DFT results

Crystal  Space group  Case  Theory  Median free path of the heat carriers [nm]  Median group speed of heat-conducting phonon modes [km s⁻¹]  Median phonon lifetime (heat-carrying modes) [ps]
CaLaAsTe  R3m  at 600 K  r2SCAN+rVV10  17  1.9  8.3
GaAl$_4$Sb$_5$  Imm2  at 300 K  r2SCAN+rVV10  750  2.5  310